Calculated properties

Within r²SCAN, tetragonal CaCu₂O₂ (space group I4₁/amd, #141) is found to have a shear modulus of elasticity of 31 GPa and a modulus of elasticity of 83 GPa.
tetragonal Fe₃Rh₄Ga (space group P4/mmm, #123) was studied in r²SCAN + spin-orbit coupling, where its spin-only magnetisation equals 1.45 T.
the orthorhombic cesium lead tribromide (101) surface (outermost layer Br, subsurface Cs, from the bulk band edges) was studied in HSE06, where its surface electron affinity χ equals 2.85 eV.
tetragonal BaIn₆Sn (space group P4/mmm, #123) was studied in r²SCAN, where its ρλ along the worst axis equals 55.1 ×10⁻¹⁶ Ω m².
tetragonal NdBi₂O₄I (space group P4/mmm, #123) (at 600 K) was studied in r²SCAN, where its median mean free path (MFP) of heat-conducting phonons equals 7.5 nm, its median group velocity of heat-carrying phonons equals 2.0 km s⁻¹ and its median τ_ph (heat carriers) equals 4.6 ps.
Within HSE06, monoclinic CsPrTiSe₄ (space group P2₁/m, #11) (remark: 4f levels left out) is found to have a calculated band gap E_g of 2.52 eV.
The Al(Sn) defect in orthorhombic Ag₂SnTeS₂ (space group Imm2, #44) was studied in HSE06, where its acceptor ionization energy (0/-) equals 0.04 eV and its (0/-) defect level below the bottom of the conduction band equals 0.90 eV.
orthorhombic ordered Hg₀.₂₅Cd₀.₅Zn₀.₂₅Sb (space group I2₁2₁2₁, #24) was studied in HSE06, where its calculated minimum direct band gap equals 1.44 eV, its theoretical density equals 5.01 g/cc and its energy relative to the most stable decomposition products equals 85 meV per atom.
Within r²SCAN, rhombohedral ScAl(BO₃)₂ (space group R3̄, #148) (at 600 K) is found to have a lattice thermal conductivity κ_L of 10 W m-1 K-1, a κ_L (isotopically pure) of 10 W m-1 K-1, a κ_L at 100 nm grain size of 7.9 W m-1 K-1, a thermal diffusivity of the lattice of 2.6 mm²/s, an isochoric heat capacity per unit volume of 3.87 MJ/(m³ K) and an anharmonic phonon linewidth as a percentage of phonon frequency (weighted by heat capacity) of 2.0.
Within HSE06, Fe(Ga)-S(O) in beta-gallium(III) oxide (remark: Fe_Ga–S_O(+6) may not be converged; the host may rearrange around Fe_Ga–S_O(+6)) is found to have a net magnetic moment of the defect with charge +6 of 5 μ_B.
cubic CuBr(100) covered by bcc V(110) was studied in r²SCAN+rVV10 with HSE06 band edges (remark: this method failed a lab check: a barrier's change between two metals on one substrate), where its barrier height Φ_Bn equals 1.27 eV and its barrier height Φ_Bp equals 0.917 eV.
hexagonal SrVGe₃ (space group P6₃/mmc, #194) was studied in r²SCAN, where its ρλ along the worst axis equals 39.0 ×10⁻¹⁶ Ω m².